[r2SCAN+U] Co4B6O13 [I-43m], at 600 K: isotope-pure lattice thermal conductivity (LTC) = 16 W/m-K, C_V/V = 3.74 MJ/(m³ K), heat-capacity-weighted phonon–phonon linewidth in per cent of frequency = 1.8, cubic anharmonic force as a percentage of the harmonic force at classical thermal displacements = 15
[r2SCAN] CaCu3Ti4O12 [Im-3], at 300 K: isotope-pure lattice thermal conductivity (LTC) = 6.5 W/m-K, C_V/V = 3.18 MJ/(m³ K), heat-capacity-weighted phonon–phonon linewidth in per cent of frequency = 3.2, cubic anharmonic force as a percentage of the harmonic force at classical thermal displacements = 15